| Crystal | Symmetry | Theory | Result |
|---|---|---|---|
| Li2Sc2B2TeO10 | P2_1/c | r²SCAN | unit-cell volume 349.5 Å³; number of formula units Z 2 |
| Ni3PtN | Pm-3m | HISS | unit-cell volume 53.68 Å³; number of formula units Z 1 |
| neodymium aluminate | R-3c | PBE | unit-cell volume (hexagonal axes) 326.7 Å³; number of formula units Z 6 |
| BaLaNb2O6 | P4/mmm | PBEsol | unit-cell volume 132.9 Å³; number of formula units Z 1 |
| Zr2O(PO4)2 | I4/m | r²SCAN | unit-cell volume (Z = 2) 540.5 Å³; volume per atom 20.79 Å³ |
| Si3Sn | P-4m2 | GFN1-xTB (tight binding) | unit-cell volume 96.40 Å³; number of formula units Z 1 |
| potassium iodate | Pmn2_1 | HSE06 | unit-cell volume 183.0 Å³; number of formula units Z 2 |
| MgZrRuAl | F-43m | SevenNet-l3i5 (machine-learned potential) | unit-cell volume (Z = 4) 277.1 Å³ |
| V3Ta2NbC6 | P4mm | OFR2 | unit-cell volume (Z = 1) 122.1 Å³; volume per atom 10.17 Å³ |
| RbKO | R-3m | vdW-DF3-opt2 | unit-cell volume (hexagonal axes, 18 atoms) 460.3 Å³ |
| B4C | Cm | rev-vdW-DF2 | unit-cell volume 217.2 Å³; number of formula units Z 6; volume per atom 7.240 Å³ |
| Ru4GeSi3 | R3 | SevenNet-0 (machine-learned potential) | unit-cell volume (hexagonal axes) 327.5 Å³; number of formula units Z 3; volume per atom 13.65 Å³ |
| La6MoO12 | R-3 | r2SCAN+U | unit-cell volume (hexagonal axes, 57 atoms) 912.0 Å³ |
| DyRe4Al8 | I4/mmm | r²SCAN | unit-cell volume 413.7 Å³; number of atoms in the cell 26; volume per atom 15.91 Å³ |
| Ta2Cr3Mn | R-3m | SOGGA | unit-cell volume (hexagonal axes) 237.0 Å³; number of atoms in the cell 18; volume per atom 13.17 Å³ |
| TlScS2 | P63/mmc | LDA | unit-cell volume (8 atoms) 172.0 Å³ |